Calculated properties

LaAuZn2Ga (space group I-4m2) was studied in HSE06, where its conventional cell volume (Z = 2) equals 205.0 Å³ and its volume per atom equals 20.50 Å³.
Ni6 Ru1 Zn1 (space group No. 225) was studied in r2SCAN, where its volume of the unit cell (Z = 4) equals 361.6 Å³.
Within r2SCAN+rVV10, Ac1 Nb1 O4 (space group No. 36) is found to have a volume of the conventional unit cell (Z = 4) of 337.2 Å³ and a volume per atom of 14.05 Å³.
RaO2 (space group C2/m) was studied in r2SCAN, where its unit cell volume (Z = 2) equals 108.5 Å³ and its volume per atom equals 18.09 Å³.
Within r2SCAN, Bi1 Cs4 Na4 Sb3 Tl4 (space group No. 160) is found to have a unit cell volume (hexagonal axes) of 1932 Å³ and a number of atoms in the cell of 48.
Within PBEsol, Co1 Pd1 Si4 Ti2 (space group No. 6) is found to have a volume of the unit cell (8 atoms) of 114.3 Å³ and a volume per atom of 14.28 Å³.
Within PBE, ordered Ti0.5Zr0.5Ge (space group No. 187) is found to have a volume of the unit cell (4 atoms) of 73.18 Å³.
double perovskite Ba2CdWO6 (space group Fm-3m) was studied in HSE06, where its unit-cell volume equals 582.8 Å³, its number of formula units Z equals 4 and its volume per atom equals 14.57 Å³.
C1 O1 Sn6 (space group No. 149) was studied in PBE, where its unit cell volume equals 185.7 Å³ and its number of formula units Z equals 1.
Within r2SCAN+U, Ca1 Fe2 K1 Na2 O12 P3 (space group No. 15) is found to have a volume of the conventional unit cell (Z = 4) of 1060 Å³ and a volume per atom of 12.62 Å³.
B6 Mo1 Sc1 W1 (space group No. 156) was studied in r2SCAN, where its unit cell volume (Z = 2) equals 167.8 Å³.
Within r2SCAN, Al2 Ca2 Ga2 Sr1 (space group No. 166) is found to have a conventional cell volume (hexagonal axes) of 545.8 Å³ and a number of atoms in the cell of 21.
Within HSE06, In2 Ni1 Y1 (space group No. 63) is found to have a unit cell volume (Z = 4) of 329.8 Å³.
Within PBE+D3(BJ), Mo1 S4 Ta1 (space group No. 6) is found to have a volume of the unit cell of 106.5 Å³ and a number of formula units Z of 1.
Within PET-MAD-S 1.6 (machine-learned potential), Bi1 Fr2 P2 (space group No. 69) is found to have a unit cell volume (40 atoms) of 1741 Å³.
AuSeO4 (space group P-1) was studied in r2SCAN+rVV10, where its volume of the conventional unit cell (12 atoms) equals 183.2 Å³ and its volume per atom equals 15.27 Å³.
MgZnO2 (space group R-3m) was studied in LDA, where its unit cell volume (hexagonal axes) equals 112.4 Å³, its number of formula units Z equals 3 and its volume per atom equals 9.370 Å³.
Within SevenNet-l3i5 (machine-learned potential), chalcopyrite ZnSiAs2 is found to have a conventional cell volume (Z = 4) of 356.6 Å³.
Within EAM (force field), Au1 Cu7 Pt1 (space group No. 44) is found to have a unit cell volume of 224.6 Å³ and a number of formula units Z of 2.
NbS3-I (space group No. 2) was studied in rev-vdW-DF2, where its volume of the unit cell equals 304.4 Å³ and its number of atoms in the cell equals 16.
Cr1 Rh1 Ru1 Sb1 (space group No. 216) was studied in r2SCAN, where its cell volume equals 242.7 Å³ and its number of atoms in the cell equals 16.
Within PBE+D3(BJ), Mg1 N6 Si3 Zn2 (space group No. 8) is found to have a conventional cell volume (Z = 2) of 253.9 Å³ and a volume per atom of 10.58 Å³.
Hf13 S24 (space group No. 2) was studied in r2SCAN, where its cell volume V (Z = 1) equals 824.4 Å³.
Within PBEsol, In1 Te1 (space group No. 225) is found to have a conventional cell volume of 233.5 Å³, a number of atoms in the cell of 8 and a volume per atom of 29.19 Å³.
Ag4 S5 Te1 (space group No. 87) was studied in WC, where its unit cell volume equals 371.6 Å³ and its number of formula units Z equals 2.
Mg3 Se4 Zn1 (space group No. 123) was studied in r2SCAN, where its unit cell volume equals 160.1 Å³ and its number of formula units Z equals 1.
Cu1 Sr2 (space group No. 139) was studied in r2SCAN+SOC, where its volume of the conventional unit cell equals 210.2 Å³ and its number of atoms in the cell equals 6.
Within GFN1-xTB (tight binding), ordered W0.5Mo0.5Se2 (space group No. 187) is found to have a unit cell volume (6 atoms) of 116.1 Å³.
Within PBEsol, O6 Pd2 Pt1 Re1 (space group No. 65) is found to have a cell volume (20 atoms) of 223.7 Å³.
Ca1 Lu2 O5 Sr1 (space group No. 63) was studied in PBE, where its unit-cell volume equals 520.9 Å³ and its number of formula units Z equals 4.
F6 Li1 Sb1 (space group No. 148) was studied in r2SCAN (remark: doubtful), where its conventional cell volume (hexagonal axes, 24 atoms) equals 305.0 Å³ and its volume per atom equals 12.71 Å³.
Within r2SCAN, InAl2P2Sb (space group I-4m2) is found to have a cell volume V (12 atoms) of 299.8 Å³.